Q: What does r2SCAN+rVV10 give for hexagonal YbNaSe₂ (P6₃/mmc)?
A: The N(EF) is 0.67 per eV per atom.

Q: What does PET-MAD-S 1.6 (machine-learned potential) give for Cd2Hg3Zn3Se8 (P3m1) (remark: without LO-TO splitting)?
A: The highest phonon wavenumber at q = 0 (without LO–TO splitting) is 228 1/cm.

Task: estimate the r2SCAN+rVV10 result for triclinic C₁₄H₁₁FN₂OS (P1̄).
Answer: VB1–VB2 splitting 0.17 eV

Task: estimate the r²SCAN result for rhombohedral AlZn₂Pt₄Y (R3̄m).
Answer: C11 246 GPa, C12 138 GPa, C13 112 GPa, C33 126 GPa, C44 32.7 GPa and C14 -17.2 GPa

Q: What does r²SCAN give for tetragonal AuNi₃La₂Ge₄ (P4̄m2)?
A: The ε2 at 0.5 eV excluding the intraband (Drude) term is 46, the ε2 at 0.75 eV excluding the intraband (Drude) term is 36, the ε2 at 1 eV excluding the intraband (Drude) term is 26, the ε2 at 1.25 eV excluding the intraband (Drude) term is 22, the ε2 at 1.5 eV excluding the intraband (Drude) term is 16 and the ε2 at 2 eV excluding the intraband (Drude) term is 15.

Q: What does r²SCAN give for the (0001) surface of NaBeP (P63/mmc) (remark: may be polar)?
A: The surface energy is 1.17 J/m2.

Task: estimate the r²SCAN result for cubic GaHfCo₂ (Fm3̄m).
Answer: intraband plasma frequency 3.90 eV, rms band velocity at the Fermi level 5.82 ×10⁵ m/s and ρ0 × λ 19.3 ×10⁻¹⁶ Ω m²

Task: estimate the r2SCAN+U result for monoclinic Fe₂LuO₄ (C2/m).
Answer: C44 76.8 GPa, C55 73.2 GPa, C66 58.1 GPa, C15 10.2 GPa, C25 -4.2 GPa and C35 -5.9 GPa

Q: What does r2SCAN+U give for monoclinic PuTl₂RbF₆ (P2₁/c)?
A: The calculated smallest direct band-gap energy Eg,dir is 1.62 eV and the bandgap calculated with spin–orbit coupling (SOC) is 1.03 eV.

Q: What does r2SCAN+rVV10 give for trigonal Cs₃As₂Cl₉ (P3̄m1) (at 300 K)?
A: The lattice thermal conductivity (kL) is 0.52 W/(m·K), the isotopically pure lattice thermal conductivity is 0.52 W/(m·K), the lattice thermal conductivity at a crystallite size of 100 nm is 0.47 W/(m·K), the lattice contribution to the thermal diffusivity is 0.38 mm²/s, the CV per unit volume is 1.35 MJ/(m³ K) and the heat-capacity-weighted anharmonic linewidth-to-frequency ratio in percent is 6.6.

Task: estimate the r2SCAN and r2SCAN+rVV10 result for tetragonal Ba₂S₃ (I4₁md).
Answer: highest linear electro-optical (Pockels) coefficient 4.88 pm/V, maximum electro-optic figure of merit n³r 50.2 pm/V and highest n³r normalized by the relative permittivity in the field direction 5.05 pm/V

Task: estimate the r²SCAN result for rhombohedral Rh₄HfMg₃ (R3̄m).
Answer: Hf 5d PDOS at EF (states/eV/Hf atom) 0.30 and Rh 4d PDOS at EF (states/eV/Rh atom) 0.43

Task: estimate the r2SCAN+U result for monoclinic CrSr₂SbO₆ (P2₁/c).
Answer: Bader partial charge averaged over Sr sites 1.63 e, Bader partial charge averaged over Cr sites 1.92 e, Bader partial charge averaged over Sb sites 3.09 e and Bader partial charge averaged over O sites -1.38 e

Task: estimate the r2SCAN+U result for monoclinic CoAcKO₄ (P2₁/m).
Answer: splitting between the top valence band and the next same-spin band 0.00 eV

Task: estimate the r2SCAN+U result for monoclinic TiAlBO₅ (P2₁/c).
Answer: magnetic moment 0.00 μB/atom

Task: estimate the HSE result for orthorhombic Cu₂PbSiS₄ (Ama2).
Answer: magnetic moment 0.00 μB/atom

Task: estimate the r²SCAN result for orthorhombic BiSc₃O₇ (Cmcm).
Answer: calculated bandgap 2.03 eV

Task: estimate the r²SCAN result for tetragonal InGe₂TaO₈ (I4̄m2).
Answer: calculated direct-gap volume deformation potential aV -9.33 eV and modulus of hydrostatic compression 220 GPa

Q: What does r²SCAN give for the (100) surface of Ru2TiGe (Fm-3m) (ending in 2 Ru over TiGe)?
A: The workfunction is 4.06 eV.

Task: estimate the r²SCAN result for orthorhombic AgLi₂SiF₈ (Cmmm).
Answer: magnetic moment 0.00 μB/atom

Task: estimate the r2SCAN (on a learned potential's structures, which DFT didn't relax again where its forces were small, with any size correction from that potential's own relaxations) result for RbUO3 (Pm-3m) (ion: H, by: interstitial, directions: 3).
Answer: 3D percolation barrier for interstitial H migration 0.56 eV

Task: estimate the r2SCAN+U+rVV10 result for monoclinic CuLiO₂ (P2₁/c).
Answer: atomic volume 8.8 A^3/atom

Task: estimate the r2SCAN+rVV10 result for trigonal CeLiCsCl₆ (P3̄1c).
Answer: EFG Vzz (Cs) -5.75 ×10²¹ V/m², EFG asymmetry parameter η at the Cs site 0.00, magnitude of CQ(Cs) 0.477 MHz, highest zero-field quadrupole resonance frequency of the Cs nuclei 0.102 MHz, EFG Vzz (Li) -0.015 ×10²¹ V/m² and EFG asymmetry parameter η at the Li site 0.00

Task: estimate the MACE-MPA-0 (machine-learned potential) result for Mn5InAl4 (P4/mmm).
Answer: K0 124 GPa